* Rb2(IO3)(NO3) [Cm]: r2SCAN, static, by perturbation theory powder d_eff in the static limit 5.00 pm/V, largest static nonlinear optical coefficient d for parallel polarisations 7.83 pm/V